DFT results

crystal & space group & theory & binding energy of a hydrogen-like donor [meV] & orbital radius of a hydrogen-like donor [Å] & static permittivity that screens a point charge \\
\hline
ZnAl2S4 & Fd-3m, cubic & r2SCAN meta-GGA & 61.0 & 11.1 & 10.6 \\